barium zirconate (BaZrO3) (P6_3/mmc) by rigid-ion Morse (force field) => volume of the unit cell 466.5 Å³, number of formula units Z 6